PBEsol predicts that N2 Nb1 Sc1 (P$\bar{6}$m2) has a ΔH$_{f}$ of -1.71 eV/atom. r²SCAN+rVV10 with HSE06 band edges predicts that a tellurium interstitial in Mg2 Se1 Te1 (P3m1) has a charge-state transition level (+/2+) referenced to the VBM of 0.25 eV, a charge-state transition level (+/2+) under the CBM of 2.42 eV, a charge-state transition level (0/+) referenced to the VBM of 0.54 eV and a donor ionization energy (0/+) of 2.12 eV. r²SCAN+rVV10 gives Rb2AgAsS4 (P-1) an Ag-site V$_{zz}$ of 11.4 ×10²¹ V/m², an asymmetry parameter of the electric field gradient at Ag of 0.27, an As-site V$_{zz}$ of -2.37 ×10²¹ V/m², an asymmetry parameter of the electric field gradient at As of 0.70, an As NQCC (absolute value) of 17.8 MHz and a position of the highest-frequency peak in the arsenic NQR spectrum of 9.62 MHz. HSE06 gives As1 Ca1 K8 O24 Re1 Sr1 W4 (P1) (spin polarisation off) a volume per atom of 19.5 Å³/atom.